## YPtZn (Cmcm, No. 63)
DFT (r2SCAN) results
CIE 1976 lightness: 78
CIELAB a*: -1
b* value: 14
CIELAB chroma: 14

## Au5Zn4Ga (P4/mmm)
DFT (r2SCAN) results
CIE 1976 lightness: 88
CIELAB a*: 1
b* value: -1
CIELAB chroma: 1

## Ca2GeN2 (Cmce)
DFT (r2SCAN) results
CIE 1976 lightness: 51
CIELAB a*: 1
b* value: -5
CIELAB chroma: 5

## CaYZnGa (F-43m, No. 216)
DFT (r2SCAN) results
CIE 1976 lightness: 79
CIELAB a*: -3
b* value: -5
CIELAB chroma: 6